According to MACE-MPA-0 (machine-learned potential), Ta2PtAl3 [#166] has a formation enthalpy of -0.57 eV atom⁻¹. According to HSE06+SOC, holes in NaSnP [#186] has a peak thermoelectric power factor per relaxation time at room temperature of 18 ×10¹⁰ W/(m K² s), a peak thermoelectric power factor per relaxation time at 600 K of 35 ×10¹⁰ W/(m K² s) and a peak thermoelectric power factor per relaxation time at 900 K of 51 ×10¹⁰ W/(m K² s). According to LDA, NaSrHgBi [#216] has a lowest ω_opt(Γ) (< 0 if imaginary) of 49.22 1/cm. At the r2SCAN+rVV10 level, Fr2CuO2 [I4/mmm] shows a density of states at the Fermi level of 0.66 per eV per atom.